Calculated properties

| Formula | Symmetry | Theory | Reflectance (450 nm) [%] | Reflectance (550 nm) [%] | Reflectance (633 nm) [%] | Reflectance (650 nm) [%] |
|---|---|---|---|---|---|---|
| NbNi4Pd | F-43m | r²SCAN | 64 | 60 | 64 | 65 |
| Mo2As3 | C2/m, #12 | r²SCAN | 46 | 44 | 45 | 45 |
| La2RhPd | C2/m | r²SCAN | 50 | 54 | 52 | 52 |
| PdZn2Al | P63/mmc, #194 | r²SCAN | 57 | 46 | 53 | 54 |
| La3Pt4Si2 | C2/m, #12 | r²SCAN | 39 | 47 | 56 | 57 |
| Y4Ni2In5 | P2/m, #10 | r²SCAN | 48 | 52 | 56 | 57 |
| Ca2Pt3GaGe4 | P-4m2, #115 | r²SCAN | 48 | 49 | 54 | 56 |
| Sc4Ni2PdCu | R-3m, #166 | r²SCAN | 33 | 40 | 42 | 46 |
| YNi3B | Imma, #74 | r²SCAN | 49 | 59 | 63 | 63 |
| CuAu3 | Pm-3m | r²SCAN | 43 | 58 | 75 | 78 |
| LaNi2Si | R-3m, #166 | r²SCAN | 48 | 53 | 60 | 61 |
| TiRhZn2 | P21/m, #11 | r²SCAN | 48 | 48 | 52 | 54 |
| Ti2NbGe | P4/mmm | r²SCAN | 55 | 58 | 58 | 59 |
| Y6Ir2Ga | Immm, #71 | r²SCAN | 49 | 54 | 53 | 54 |
| V6MnFe | Pm-3, #200 | r²SCAN | 55 | 65 | 67 | 67 |
| PtZnGe | F-43m, #216 | r²SCAN | 31 | 71 | 82 | 83 |
| Y3Zn4Al2 | C2/m, #12 | r²SCAN | 35 | 43 | 56 | 57 |
| BaLaAl2Ge | Cmcm | r²SCAN | 44 | 47 | 45 | 45 |
| TaNbCrFe | F-43m, #216 | r²SCAN | 59 | 64 | 63 | 62 |
| Ca2InSn2 | P4/mbm, #127 | r²SCAN | 51 | 52 | 50 | 49 |
| Pd3Au5 | Cmmm, #65 | r²SCAN | 51 | 54 | 59 | 60 |
| Sr2IrPd3Sn4 | P-4m2, #115 | r²SCAN | 47 | 58 | 66 | 67 |
| Mg2RhPt5 | Pbam | r²SCAN | 66 | 68 | 70 | 71 |
| ScHfIr6 | P4/mmm, #123 | r²SCAN | 40 | 58 | 60 | 59 |
| ScNi3Ge2 | P6/mmm | r²SCAN | 48 | 47 | 45 | 45 |
| Ni9GaAl2 | P4/mmm | r²SCAN | 61 | 66 | 68 | 68 |
| Sc5Mg4Al | P4/mmm | r²SCAN | 58 | 57 | 57 | 56 |
| Zr2Zn3Al | Pmm2, #25 | r²SCAN | 41 | 48 | 49 | 50 |
| ScAg2Zn2 | Cm, #8 | r²SCAN | 42 | 54 | 59 | 59 |
| CoPd2S4 | Imma | r²SCAN | 44 | 51 | 50 | 50 |
| Bi10Se3 | R-3m, #166 | r2SCAN+rVV10 | 69 | 65 | 60 | 60 |
| Pt2CuIn | P4/mmm, #123 | r²SCAN | 54 | 56 | 59 | 60 |